| Compound | Space group | Functional | Result |
|---|---|---|---|
| Cu3MnV4O14 | P1 | r2SCAN+U | effective mass of electrons at an angle of 6° to [1−10] 4.6 m0; m_e* (6° from c*) 6.4 m0 |
| Tl3In(AsO4)2 | C2/m, monoclinic | DFT-r2SCAN | effective electron mass at 10° to the a* axis 0.74 m0; m_e* at 10° from c 1.4 m0; m_e* along b 1.6 m0 |
| Pb4Ti3TeO13 | R3m, rhombohedral | DFT-r2SCAN | effective mass of electrons in the (001) plane 0.34 m0; electron effective mass along [001] 0.40 m0 |
| MnGe2I6 | P-31m, trigonal | r2SCAN+U+rVV10 | effective mass of electrons in the (001) plane 0.41 m0; electron effective mass along [001] 0.76 m0 |
| potassium thallium indium bromide (KTl2In3Br6) | C2/m, monoclinic | r2SCAN+rVV10 | electron effective mass along [001] 0.40 m0; effective electron mass along a* 0.50 m0; m_e* along b 0.60 m0 |
| MgHg(SeO4)2 | C2/m | DFT-r2SCAN | effective mass of electrons at an angle of 18° to [101] 0.44 m0; m_e* along b 0.47 m0; m_e* at 20° from c 0.60 m0 |
| sodium chromium fluoride (NaCrF4) | P2_1/c, monoclinic | r2SCAN+U | electron effective mass along [001] 0.86 m0; m_e* along b 21 m0 |
| (H3O)LiSO4 | Pna2_1, orthorhombic | DFT-r2SCAN | m_e* along b 0.58 m0; electron effective mass along [100] 0.59 m0; electron effective mass along [001] 0.61 m0 |
| barium titanium sulfide (BaTiS3) | P2_1/m, monoclinic | r2SCAN+rVV10 | m_e* along b 0.35 m0; effective mass of electrons in the [10−1] direction 5.6 m0; effective mass of electrons at an angle of 2° to [101] 8.0 m0 |
| sodium indium chromium selenide (Na3InCr2Se6) | C2/m, monoclinic | DFT-r2SCAN | effective mass of electrons at an angle of 4° to [101] 0.97 m0; m_e* along b 2.0 m0; effective mass of electrons at an angle of 9° to [10−1] 2.6 m0 |
| Tl6Si2O7 | P-3, trigonal | DFT-r2SCAN | effective mass of electrons in the (001) plane 0.36 m0; electron effective mass along [001] 0.78 m0 |
| SrAuF4 | I4/mcm | DFT-r2SCAN | electron effective mass along [001] 32 m0 |
| Zn2NI | Pnma, orthorhombic | DFT-r2SCAN | electron effective mass along [001] 0.20 m0; m_e* along b 0.20 m0; electron effective mass along [100] 0.22 m0 |
| KCdCo2Cl8 | P-1 | r2SCAN+U+rVV10 | m_e* at 11° from c 9.4 m0; effective electron mass at 2° to the a* axis 16 m0; conduction-band effective mass 27° off the ac-plane normal 24 m0 |
| monoclinic LiVO3 | C2/c | DFT-r2SCAN | effective mass of electrons at an angle of 15° to [10−1] 4.6 m0; m_e* along b 6.5 m0; effective mass of electrons at an angle of 17° to [101] 9.7 m0 |
| βI-lithium cobalt silicate | - | r2SCAN+U | m_e* along b 28 m0; electron effective mass along [100] 46 m0 |
| Na4PdP2S8 | P-1, triclinic | DFT-r2SCAN | effective electron mass at 16° to the a* axis 1.5 m0; m_e* at 16° from c 4.8 m0; electron effective mass m_e* (3° off the b-axis) 28 m0 |
| CsGeVF6 | P1, triclinic | r2SCAN+U | electron effective mass m_e* (2° off the b-axis) 40 m0 |
| K2SnF4 | Fdd2 | DFT-r2SCAN | electron effective mass along [100] 1.1 m0; electron effective mass along [001] 1.3 m0; m_e* along b 1.4 m0 |
| potassium chromium hafnium sulfide (KCrHfS4) | P2/m, monoclinic | DFT-r2SCAN | m_e* along b 0.29 m0; electron effective mass m_e* at 19° from a 4.1 m0; m_e* (19° from c*) 20 m0 |
| wurtz-kesterite Li2ZnGeSe4 | - | DFT-r2SCAN | effective electron mass along a* 0.60 m0; electron effective mass along [001] 0.62 m0; m_e* along b 3.8 m0 |
| FrCuPaSe3 | Cmcm | r2SCAN+rVV10 | electron effective mass along [100] 3.2 m0; electron effective mass along [001] 12 m0; m_e* along b 31 m0 |
| C18H16FNO2 | P2_1, monoclinic | r2SCAN+rVV10 | m_e* along b 6.5 m0 |
| Cs2GeO2S | C2/m, monoclinic | r2SCAN+rVV10 | effective electron mass at 16° to the a* axis 0.33 m0; m_e* along b 0.49 m0; m_e* at 16° from c 0.52 m0 |
| C11H13BrN2O | P2_1, monoclinic | r2SCAN+rVV10 | electron effective mass along [100] 3.5 m0; m_e* along b 7.4 m0 |
| lead tin fluoride (Pb2SnF8) | C2/m, monoclinic | DFT-r2SCAN | m_e* along b 0.48 m0; m_e* at 3° from c 1.3 m0; effective electron mass at 3° to the a* axis 5.4 m0 |
| C13H11N3O | P-1, triclinic | r2SCAN+rVV10 | electron effective mass m_e* at 5° from a 2.0 m0; conduction-band effective mass 9° off the ac-plane normal 6.6 m0 |
| AgMnAsS3 | P4_322, tetragonal | DFT-r2SCAN | effective mass of electrons in the (001) plane 0.38 m0; electron effective mass along [001] 13 m0 |
| C6H4CdNO5P | P21/c | r2SCAN+rVV10 | electron effective mass along [001] 4.6 m0; m_e* along b 5.0 m0; effective electron mass along a* 39 m0 |
| Cs2WO4 | C2/m | DFT-r2SCAN | m_e* along b 0.46 m0; electron effective mass m_e* at 8° from a 0.50 m0; m_e* (8° from c*) 0.64 m0 |
| barium hexafluorostannate (BaSnF6) | R-3, rhombohedral | DFT-r2SCAN | effective mass of electrons in the (001) plane 0.67 m0; electron effective mass along [001] 0.65 m0 |
| NaAg2Be2F7 | R32 | DFT-r2SCAN | effective mass of electrons in the (001) plane 0.73 m0; electron effective mass along [001] 1.1 m0 |